At the r2SCAN+rVV10 level, C5H5O3N (P-1) shows an electron density of states mass of 7.2 m_e, an effective density of conduction states at 300 K of 4.8e+20 per cm³, a distance to the next conduction band of 0.10 eV, a hole mass of 5.4 m_e, a hole density of states mass of 7.1 m_e and an effective density of valence states at 300 K of 4.8e+20 per cm³.
According to r2SCAN, Sn6Pd4La3 (Pnma) has a theoretical band gap with spin-orbit coupling of 0.00 eV.
According to r2SCAN, CsGaF4 (P4/mmm) has a nearest neighbours (Ga–F) of 1.83 Å and a nearest neighbours (Cs–F) of 3.08 Å.
At the HSE06 level, C12H36Br2P4Tc (I-42m) shows a sizes of the largest moments within atomic spheres (Tc) of 0.67 μB.
At the r2SCAN+rVV10 level, Re2K4OCl10 (I4/mmm) shows a bulk over shear modulus of 1.79, a longitudinal sound speed of 3.21 km/s, a transverse sound speed of 1.81 km/s, a mean sound speed of 2.02 km/s, a Debye temperature of 205 K and a minimum lattice thermal conductivity of 0.44 W/(m K).
According to r2SCAN+rVV10 with HSE06 band edges, the Co2B(101)/BaZnOS(010) interface (remark: this method failed a lab check: a barrier's change between two metals on one substrate) has an electron barrier of 1.08 eV and a hole barrier of 2.30 eV.
At the r2SCAN+U level, FeZnAg2O4 (P2/m) shows a log moment slope with log volume of 0.18.
At the r2SCAN level, Rb2GeSi3O9 (P63/m) shows an energy above hull of 0.0 meV/atom, a cohesive energy of 5.65 eV/atom and a density of 3.98 g/cm³.
According to PBEsol, a neutral Zn antisite on the Cd site in ordered Cd0.25Hg0.25Zn0.5Te (Pmm2) (32-atom cell, μi = μi(pure element)) has a formation energy of 0.0 eV.
At the r2SCAN level, Th3P4-type Th3Sb4 (temperature: 300) shows a lattice thermal conductivity in its best direction at 300 K by the Boltzmann equation in r2SCAN of 2.78 W/(m K), a mean lattice thermal conductivity with one isotope of each element at 300 K by the Boltzmann equation in r2SCAN of 2.79 W/(m K), a share of the heat-carrying phonons' scattering that is by four-phonon collisions at 300 K by the Boltzmann equation in r2SCAN of 4.9 %, a free path beyond which half of the heat is carried at 300 K by the Boltzmann equation in r2SCAN of 29.5 nm, a lattice thermal conductivity along a at 300 K by the Boltzmann equation in r2SCAN of 2.78 W/(m K) and a lattice thermal conductivity along b at 300 K by the Boltzmann equation in r2SCAN of 2.78 W/(m K). Experimentally, it has a thermal conductivity of 7.48 W/(m K).
According to r2SCAN, YTiIrO6 (C2/c) has an elastic constant (C44) of 76.9 GPa, an elastic constant (C55) of 78.4 GPa, an elastic constant (C66) of 81.4 GPa, an elastic constant (C15) of -25.2 GPa, an elastic constant (C25) of 2.0 GPa and an elastic constant (C35) of 10.5 GPa.
At the r2SCAN+U level, Pu2CoHgO8 (Cmmm) shows an electron mass (along c) of 1.7 m_e and an electron mass (along a) of 7.8 m_e.
According to LDA, SnMn4Sb3 (P-6m2) (magnetic moments in a 120° spiral) has a theoretical band gap of 0.0 eV.
According to r2SCAN+U, MoSrF7 (P21) has an elastic constant (C46) of -4.4 GPa.
According to r2SCAN, CaCoC2 (Cc) has a resistivity times mean free path along worst axis of 484 ×10⁻¹⁶ Ω m² and a spin polarisation of current of -100 %.
According to WC, LaGeTeO6 (P312) (remark: doubtful: the average over energy may be far from the value at the Fermi level itself, and can even change the other way) has a density of states within about 0.2 eV of the Fermi level of 0.501 states/eV per atom.